DFT results

vacancy-ordered double perovskite Cs2SnBr6 [Fm-3m] | r²SCAN+rVV10 | net moment: 0.00 μB/formula unit
Ti2Ag3 [P4/nmm] | PBEsol+SOC (remark: other calculations of this phase find no net moment) | magnetic moment per formula unit: 0.56 μB
Sc3HfN4 [Cmmm] | r²SCAN | net moment: 0.00 μB/formula unit
HgMo(SO₄)₂ [R3̄, rhombohedral] | r²SCAN+U | magnetic moment per formula unit: 0.00 μB